When orthorhombic Zn<sub>5</sub>In (Cmmm) is calculated with r²SCAN, the interband imaginary permittivity ε″ at 3 eV is 8.0 and the interband imaginary permittivity ε″ at 5 eV is 1.1.
We ran r²SCAN on orthorhombic V<sub>12</sub>Ga<sub>3</sub>Sn (Pmmm) and found that its main component V<sub>zz</sub> of the EFG tensor at Sn is 1.93 ×10²¹ V/m² and its Sn quadrupolar asymmetry parameter η<sub>Q</sub> is 0.73.
When AcBi2 (C2/m) is calculated with r2SCAN+rVV10, the theoretical density is 10.29 g/cm³, the energy above the lowest-energy combination of other phases is 0 meV per atom, the cohesive energy per atom is 3.84 eV/atom and the total density of states (TDOS) at E<sub>F</sub> is 0.39 per eV per atom.
We ran HSE06 on Zr2CoNi3Ge3 (Amm2) (+2% biaxial strain in the (001) plane) and found that its N(E) within ~0.2 eV of E<sub>F</sub> is 0.436 states/eV per atom, its strain-induced change in total energy is 11.97 meV per atom and its average in-plane normal stress (+ tensile, − compressive) is 6.621 GPa.
We ran HSE06 on Pb2Cu(AsO4)2 (C2/m) and found that its magnitude of the largest Cu magnetic moment within atomic spheres is 0.75 μB.
We ran mBEEF on tetragonal TaHf<sub>6</sub> (I4/mmm) and found that its mean atomic volume is 20.8 Å³ per atom.
We ran PBEsol on rhombohedral CsHgN<sub>3</sub>O<sub>6</sub> (R3) and found that its formation energy from the elements is -0.62 eV/atom.
When tetragonal Mn<sub>2</sub>TaGa (P4/mmm) is calculated with r²SCAN, the DOS at the Fermi level is 0.58 per eV per atom.
We ran r2SCAN shifted to the HSE06 gap on triclinic CsRe(H<sub>3</sub>PO<sub>4</sub>)(HPO<sub>4</sub>)<sub>2</sub> (P-1) and found that its RI (long-wavelength limit) is 1.67, its high-frequency dielectric constant ε<sub>∞</sub> is 2.78, its n(589 nm) is 1.69, its birefringence Δn at long wavelengths is 0.186, its Δn at 589 nm is 0.223 and its Abbe number is 29.
We ran r2SCAN+rVV10 on triclinic C<sub>12</sub>H<sub>10</sub>Cl<sub>2</sub>N<sub>2</sub>O<sub>4</sub>Pd (P-1) and found that its number of electrons in occupied 2p states per N atom is 3.1, its occupied N 2p band center relative to the valence band maximum is -5.57 eV, its number of electrons in occupied 1s states per H atom is 0.6, its occupied H 1s band center relative to the valence band maximum is -6.79 eV, its number of electrons in occupied 4d states per Pd atom is 8.7 and its occupied Pd 4d band center relative to the valence band maximum is -1.97 eV.
We ran r2SCAN+rVV10 on Pd(O2)F2 (P-1) and found that its 45 component of the elastic stiffness tensor in Voigt notation is 5.3 GPa, its 46 component of the elastic stiffness tensor in Voigt notation is -2.9 GPa and its 56 component of the elastic stiffness tensor in Voigt notation is -3.2 GPa.
We ran r²SCAN on CdIn2GeAs4 (I-42m) and found that its bulk elastic modulus is 59 GPa.
We ran r2SCAN+rVV10 on the cubic BaO(100)/trigonal La<sub>2</sub>O<sub>2</sub>S(01-11) interface and found that its ideal work of separation (W<sub>sep</sub>) is 0.80 J/m², its shortest interatomic distance across the interface is 2.50 Å and its interfacial dipole shift is -1.56 eV.
When Ca2AuCuP2 (P-6m2) (-0.5% biaxial strain in the (10-10) plane) is calculated with HSE06, the mean atomic volume is 19.7 Å³ per atom.
When rhombohedral Ga<sub>2</sub>Al<sub>5</sub>As<sub>5</sub>Sb<sub>2</sub> (R3m) is calculated with PBEsol, the mean atomic volume is 24.4 Å³ per atom.
When tetragonal Hf<sub>3</sub>CrPt<sub>12</sub> (P4/mmm) is calculated with r²SCAN, the magnitude of the Cr spin magnetic moment with spin-orbit coupling is 3.38 μB and the total spin moment (SOC included) is 3.29 μB per formula unit.
We ran PBEsol on monoclinic K<sub>3</sub>MgCuBiO<sub>6</sub> (C2) and found that its mean atomic volume is 13.6 Å³ per atom.
We ran optB86b-vdW on hexagonal KAuTe (P6<sub>3</sub>/mmc) and found that its calculated bandgap is 0.00 eV.
When the tetragonal Cu<sub>2</sub>GaAlTe<sub>4</sub>(101) surface (I-4) (terminated by Te over Ga, from the bulk band edges) is calculated with HSE06, the conduction band minimum below the vacuum level is 3.68 eV.
We ran r2SCAN+U on tetragonal GaCrTeO<sub>6</sub> (P4<sub>2</sub>nm) and found that its mean combined spin moment of each Cr atom and the polarization it induces is 3 μB.
We ran r²SCAN on Y2Cu3GaAl4 (P-4m2) and found that its interband ε<sub>2</sub> averaged over 800–2500 nm is 25.
When electrons in SrBiCuOSe2 (P21/m) is calculated with HSE06 + SOC, the Seebeck coefficient α for a doping density of 1e+18/cm³ at 600 K is -606 uV/K, the Seebeck coefficient α for a doping density of 1e+19/cm³ at 600 K is -408 uV/K, the Seebeck coefficient α for a doping density of 1e+20/cm³ at 600 K is -210 uV/K and the Seebeck coefficient α for a doping density of 1e+21/cm³ at 600 K is -28 uV/K.
When triclinic C<sub>12</sub>H<sub>10</sub>P<sub>2</sub>Te<sub>2</sub> (P1) is calculated with rVV10 (remark: doubtful: it relaxed to a cell whose proportions differ from the given one's by over 8%), the harmonic average of the effective mass of holes over crystal directions is 0.967 m0.
When diffusion of interstitial Ru in wurtzite AlN (q=+2) is calculated with RPA+ on HSE06's orbitals (remark: this method missed its lab check), the migration barrier in the (0 0 1) plane is 3.47 eV.